crystal & symmetry & method & remark & result \\
\hline
Co4C2AsCl & P-6m2 & SevenNet-0 (machine-learned potential) & doubtful: it relaxed to a cell whose proportions differ from the given one's by over 8% & volume of the unit cell 89.63 Å³; number of formula units Z 1; volume per atom 11.20 Å³ \\
TaWS2Se2 & P-3m1 & HSE06+D3(BJ) & - & volume of the conventional unit cell 222.8 Å³; number of atoms in the cell 12 \\
BaMg6In2 & P4/mmm & r2SCAN meta-GGA & - & cell volume 238.8 Å³; number of formula units Z 1; volume per atom 26.53 Å³ \\
SrGaSi & P-6m2 & HISS+SOC & - & volume of the conventional unit cell (Z = 1) 71.32 Å³; volume per atom 23.77 Å³ \\
LiVTc2O6 & Pnnm & r2SCAN+U & - & unit cell volume 201.2 Å³; number of formula units Z 2 \\
CaRu2SiP & I4mm & PET-OMat-S (machine-learned potential) & - & unit cell volume 165.5 Å³; number of formula units Z 2; volume per atom 16.55 Å³ \\
In2Ga2Al3Sb7 & I-4m2 & PET-OMAD-S (machine-learned potential) & - & unit cell volume (28 atoms) 851.6 Å³; volume per atom 30.41 Å³ \\
ScInSb2Se2Te4 & Pm & BEEF-vdW & - & cell volume (10 atoms) 320.8 Å³ \\